First-principles data

With r²SCAN, we obtain for tetragonal V5Si3 a unit cell volume (Z = 4) of 410.6 Å³.

With MACE-MPA-0 (machine-learned potential), we obtain for cubic ScMnRhPt (space group #216) a unit cell volume of 254.9 Å³, a number of atoms in the cell of 16 and a volume per atom of 15.93 Å³.

Calculations on tetragonal TaNi2Si2 (space group #139) with TM yield a unit cell volume of 125.8 Å³ and a number of atoms in the cell of 10.

Calculations on Mn2PdNi6 (space group C2/m) with r²SCAN yield a unit cell volume of 212.2 Å³ and a number of formula units Z of 2.

Calculations on monoclinic Co5Ni7 (space group #12) with PET-OMat-S (machine-learned potential) yield a unit cell volume (24 atoms) of 258.5 Å³.

Calculations on breithauptite (NiSb) (space group P63/mmc) with PBEsol yield a unit cell volume of 67.34 Å³ and a number of formula units Z of 2.

With PBE, we obtain for Mg2CuGeO4 (space group Cm) a unit cell volume of 170.8 Å³, a number of atoms in the cell of 16 and a volume per atom of 10.68 Å³.

With PBEsol, we obtain for Ge5Si3 (space group P3m1) a unit cell volume of 172.7 Å³, a number of formula units Z of 1 and a volume per atom of 21.59 Å³.

With BLYP, we obtain for monoclinic Sr2YNbO6 (space group #14) a unit cell volume (20 atoms) of 295.0 Å³.

With SevenNet-l3i5 (machine-learned potential), we obtain for Y3Pt2AuIn3 (space group P-62m) a unit cell volume (Z = 1) of 202.1 Å³.

With LDA, we obtain for B20 NiSi (space group P213) a unit cell volume (8 atoms) of 87.38 Å³.

Calculations on monoclinic Sr4SeSBr4 (space group #12) with rVV10 yield a unit cell volume of 667.7 Å³ and a number of formula units Z of 2.

With r2SCAN+rVV10, we obtain for rhombohedral LiSnBr3 (space group #167) a unit cell volume (hexagonal axes, 30 atoms) of 938.1 Å³.

Calculations on monoclinic ordered Mg0.5Cd0.25Zn0.25Se (space group #12) with PBE yield a unit cell volume of 347.5 Å³, a number of atoms in the cell of 16 and a volume per atom of 21.72 Å³.

With PBEsol, we obtain for GeS (space group R3m) a unit cell volume (hexagonal axes, 6 atoms) of 115.1 Å³.

Calculations on orthorhombic CsGeB3O7 (space group #33) with r2SCAN0 yield a unit cell volume (Z = 4) of 655.7 Å³ and a volume per atom of 13.66 Å³.